First-principles data

Calculations on CsV₂SbO₈ in P2₁/c with r2SCAN yield a cell volume (48 atoms) of 789.6 Å³.